Computed values

crystal  space group  functional  mean bond length at the Zr site for 14-fold coordination [Å]
ZrTi₂MoZn₂  Cmmm  r2SCAN  2.976